At the DFT (r2SCAN) level, Al$_2$CaMgPd$_2$ (space group P-3m1) shows an absorption cross section per unit volume of a small sphere in water from 400 to 700 nm of 31 μm²/μm³ and an absorption cross section per unit volume of a small sphere in water from 700 to 1350 nm of 3.2 μm²/μm³.
At the PET-OMAD-S+D3(BJ) (machine-learned potential) level, CuAu-ordered In$_{0.5}$Ga$_{0.5}$Sb (1/1 superlattice) shows an average κ$_L$ at 300 K of 10.22 W/(m K), a lattice thermal conductivity perpendicular to the c axis at 300 K of 10.55 W/(m K), a κ$_{ph}$ ∥ c at 300 K of 9.553 W/(m K) and a κ$_l$,avg (300 K, no isotope scattering) of 10.29 W/(m K). In experiments on In0.5Ga0.5Sb (alloy, F-43m), the thermal conductivity is 0.053 W/(cm K) (polycrystal, 300 K).
According to r2SCAN+rVV10, CeClHI (space group P6$_3$mc) has an E$_{hull}$ of 3 meV per atom, a cohesion energy of 4.11 eV/atom, a crystallographic density D$_x$ of 4.96 g/cc and a formation energy per atom including spin-orbit coupling of -1.737 eV/atom.
According to DFT (r2SCAN), CaPPd$_2$ (space group Pnma) has a density of states at the Fermi level of 0.39 per eV per atom.
At the r2SCAN+rVV10 level, BaMg$_2$P$_2$ (space group P-3m1) shows an atomic volume of 24.9 Å^3/atom.
According to DFT-PBEsol, KLiS$_2$Zn (space group I-4m2) has a formation energy of -1.15 eV/atom.
At the DFT (r2SCAN) level, Cu$_2$O$_7$Sr$_3$ (space group I4/mmm) shows a bare conduction-electron plasma energy E$_p$ of 3.54 eV, a smallest principal Drude plasma energy ħω_p of 0.93 eV, an energy of the lowest-lying plasmon of 3.78 eV, a photon-energy span of the clear window above the plasmon of 3.12 eV, a Q$_{LSP}$ (−ε′/ε″) at 633 nm of 0.49 and a solar absorptance of an opaque sample of 46 %.
At the hybrid DFT (HSE06) level, Eu2CuN2 (space group I4/mmm) shows a calculated VBM–CBM gap of 0.00 eV.
According to DFT (r2SCAN), Ca$_5$ClO$_{12}$V$_3$ (space group P6$_3$/m) has an E$_{hull}$ of 0.0 meV per atom, a cohesion energy of 5.96 eV/atom and a crystallographic density D$_x$ of 3.22 g/cc.
According to DFT (r2SCAN), Ti2VMo3 (space group Cmmm) has a distance between the nearest vanadium and molybdenum atoms of 2.60 Å and a distance between the nearest titanium and molybdenum atoms of 2.68 Å.
According to DFT (r2SCAN), Pd7AuTe2 (space group I4/mmm) has a bare conduction-electron plasma energy E$_p$ of 4.38 eV, a smallest principal Drude plasma energy ħω_p of 3.86 eV, an energy of the lowest-lying plasmon of 22.01 eV, a Q$_{LSP}$ (−ε′/ε″) at 633 nm of 0.22, a solar absorptance of an opaque sample of 37 % and a luminous transmittance of a 10 nm thick film of 24 %.
According to r2SCAN0, Ba4Ge3S9Cl2 (space group P63) has a cell parameter a of 9.874 Å and a cell length c of 12.141 Å. Experiment gives it a = 9.82, c = 12.054 Å (hexagonal).
According to PET-OMAD-S (machine-learned potential), Au$_4$Mg$_4$Pd$_5$ (space group C2/m) has a bulk modulus B of 126 GPa.
At the DFT (r2SCAN) level, Al$_2$Si$_2$Y$_3$ (space group Immm) shows an EFG V$_{zz}$ (Al) of 0.77 ×10²¹ V/m², an EFG asymmetry parameter η at the Al site of 0.51, a magnitude of C$_Q$(Al) of 2.75 MHz, a max. NQR freq. (Al) of 0.787 MHz, an EFG V$_{zz}$ (Si) of 1.36 ×10²¹ V/m² and an EFG asymmetry parameter η at the Si site of 0.40.
According to hybrid DFT (HSE06), AgBPd$_2$ (space group R3m) has a N(E) within ~0.2 eV of E$_F$ of 0.210 states/eV per atom and a mean Fermi velocity ⟨v$_F$⟩ of 8.501 10⁵ m/s.
According to MACE-MPA-0 (machine-learned potential), Fe2Si (space group P-3m1) (+1% biaxial strain in the (0001) plane) has an atomic volume of 11.1 Å^3/atom.